LDA run on tetragonal Pb₂SnSiP₄ (I4̄) (remark: doubtful: it relaxed to a cell whose proportions differ from the given one's by over 8%) finished: electron band mass = 0.19 m_e
rVV10 run on trigonal W₂MoS₅Te (P3m1) (remark: doubtful: the gap is so narrow that the bands may be inverted) finished: electron band mass = 0.45 m_e